{"compound": "β-cristobalite SiO₂", "space_group": "I4̄2d", "method": "DFT-r2SCAN", "unit cell volume [Å³]": 180.4, "number of formula units Z": 4}
{"compound": "Ti₂Al₂CN", "space_group": "Imm2", "method": "DFT-PBEsol", "volume of the conventional unit cell (Z = 2) [Å³]": 146.2}
{"compound": "BaFe(PO₄)₂", "space_group": "C2/m", "method": "r2SCAN+U", "volume of the conventional unit cell (24 atoms) [Å³]": 323.8}
{"compound": "ZnSiN2", "space_group": "I-42d", "method": "DFT-PBEsol", "volume of the unit cell (Z = 4) [Å³]": 163.5}
{"compound": "CdAl₂O₄", "space_group": "Cmcm", "method": "SevenNet-l3i5 (machine-learned potential)", "volume of the conventional unit cell [Å³]": 275.3, "number of atoms in the cell": 28}
{"compound": "C16H4Cl4N4", "space_group": "P-1", "method": "rVV10", "cell volume [Å³]": 347.2, "number of atoms in the cell": 28}
{"compound": "MgCdZnTe₂Se", "space_group": "C2", "method": "PBEsol+D3(BJ)", "unit cell volume (Z = 4) [Å³]": 682.0, "volume per atom [Å³]": 28.42}
{"compound": "CdO", "space_group": "P4/nmm", "method": "PBE+D3(BJ)", "unit cell volume (4 atoms) [Å³]": 55.61, "volume per atom [Å³]": 13.90}
{"compound": "Ba2ZnBiSb", "space_group": "Ima2", "method": "DFT (LDA)", "unit cell volume [Å³]": 682.2, "number of formula units Z": 4}
{"compound": "Cr₃B₄", "space_group": "Immm", "method": "r2SCAN0", "unit cell volume (Z = 2) [Å³]": 121.7, "volume per atom [Å³]": 8.690}
{"compound": "SnSi4C3Ge2", "space_group": "P3m1", "method": "GFN1-xTB (tight binding)", "unit cell volume (Z = 1) [Å³]": 160.4, "volume per atom [Å³]": 16.04}
{"compound": "Li₂MgH₄", "space_group": "Pbam", "method": "r2SCAN+rVV10", "volume of the conventional unit cell (14 atoms) [Å³]": 130.5}
{"compound": "CsPbSb", "space_group": "R3m", "method": "DFT-r2SCAN", "volume of the conventional unit cell (hexagonal axes, 9 atoms) [Å³]": 393.5, "volume per atom [Å³]": 43.72}
{"compound": "CrB-type HfAl", "method": "r2SCAN+rVV10", "volume of the unit cell [Å³]": 149.1, "number of formula units Z": 4}
{"compound": "SrSn₂P₂", "space_group": "R3̄m", "method": "vdW-DF3-opt2", "conventional cell volume (hexagonal axes, Z = 3) [Å³]": 390.2, "volume per atom [Å³]": 26.01}
{"compound": "Sc₂Sb", "space_group": "P4/nmm", "method": "DFT-r2SCAN", "conventional cell volume (6 atoms) [Å³]": 139.4, "volume per atom [Å³]": 23.24}